DFT results

[r2SCAN+rVV10] rhombohedral CdBi6 [R-3]: unit cell volume (hexagonal axes) = 676.6 Å³, number of formula units Z = 3
[MACE-MPA-0 (machine-learned potential)] trigonal MgTlO6I [P312]: unit cell volume = 114.9 Å³, number of atoms in the cell = 9
[r2SCAN meta-GGA] orthorhombic BaZnGe [Cmcm]: cell volume (Z = 4) = 331.5 Å³
[DFT (PBEsol)] ZnTe [R3m]: unit cell volume (hexagonal axes) = 838.4 Å³, number of formula units Z = 15
[HSE06 hybrid DFT] HgZn4SSe4 [R3m]: cell volume (hexagonal axes) = 709.2 Å³, number of formula units Z = 3, volume per atom = 23.64 Å³
[DFT (PBE)] orthorhombic SnSi2CGe2 [Imm2]: cell volume (12 atoms) = 237.4 Å³
[PET-OMAD-S (machine-learned potential)] monoclinic ordered In0.5Al0.5As [Cm]: cell volume V (24 atoms) = 609.6 Å³, volume per atom = 25.40 Å³
[r2SCAN meta-GGA] ScZr2As3 [P4/nmm]: unit-cell volume = 244.3 Å³, number of atoms in the cell = 12